Simulation summary

Formula	Symmetry	Functional	Result
In2 Ni9 Y1	P4/mbm, #127	DFT-PBE	unit cell volume 326.6 Å³; number of atoms in the cell 24
ErRuNiSi2	I-4m2	DFT-PBE	unit cell volume 158.2 Å³; number of formula units Z 2